First-principles data

1. Cs3NiS3 (P63/m): DFT-r2SCAN volume of the conventional unit cell 570.9 Å³, number of formula units Z 2, volume per atom 40.78 Å³
2. Zr4Se3Te5 (Cm): r²SCAN+rVV10 volume of the conventional unit cell 713.1 Å³, number of formula units Z 2
3. CuZnHgBSe$_{4}$ (I$\bar{4}$): DFT-PBEsol volume of the conventional unit cell 327.6 Å³, number of atoms in the cell 16
4. Mg$_{3}$Se$_{2}$S (Cc): DFT-r2SCAN volume of the conventional unit cell 598.1 Å³, number of atoms in the cell 24
5. GeBiSbTe4 (R3m): rev-vdW-DF2 volume of the conventional unit cell (hexagonal axes) 650.4 Å³, number of atoms in the cell 21
6. Ti3NbB4 (R-3m): PET-OMat-S (machine-learned potential) volume of the conventional unit cell (hexagonal axes, 24 atoms) 284.0 Å³
7. ZrCo3Ge2Si2 (Pm): DFT-r2SCAN volume of the conventional unit cell (8 atoms) 109.3 Å³
8. YScRuSi$_{2}$ (yttrium scandium ruthenium silicide) (I$\bar{4}$m2): DFT-r2SCAN volume of the conventional unit cell (10 atoms) 180.8 Å³
9. PuRh$_{2}$Si$_{2}$ (plutonium rhodium silicide) (I4/mmm): DFT-PBEsol (remark: not the ground state) volume of the conventional unit cell 160.2 Å³, number of atoms in the cell 10
10. BaZnF4 (Cmc21): DFT-PBE volume of the conventional unit cell (Z = 4) 375.5 Å³
11. Ti$_{2}$TaC$_{3}$ (titanium tantalum carbide) (P$\bar{3}$m1): DFT-r2SCAN volume of the conventional unit cell (Z = 1) 62.92 Å³
12. HfVO$_{4}$ (hafnium vanadium oxide) (R$\bar{3}$m): DFT-r2SCAN volume of the conventional unit cell (hexagonal axes) 174.9 Å³, number of atoms in the cell 18, volume per atom 9.719 Å³
13. ZrRu3Si2 (P6/mmm): HISS volume of the conventional unit cell (6 atoms) 89.08 Å³
14. TiTaCo$_{2}$Si$_{2}$ (titanium tantalum cobalt silicide) (Pmn2$_{1}$): DFT-PBEsol volume of the conventional unit cell (Z = 2) 153.4 Å³, volume per atom 12.79 Å³
15. GeSb$_{2}$Te$_{4}$ (R3m): r²SCAN+rVV10 volume of the conventional unit cell (hexagonal axes) 653.9 Å³, number of formula units Z 3
16. Pd3Sc2S6 (C2/m): rev-vdW-DF2 volume of the conventional unit cell (Z = 2) 429.4 Å³